Calculated properties

compound & symmetry & functional & result \\
\hline
TbCo2Si2 & I4/mmm & r2SCAN & unit cell volume (10 atoms) 144.7 Å³ \\
CdMg4SeTe4 & Imm2 & r²SCAN+rVV10 & cell volume V (20 atoms) 642.9 Å³ \\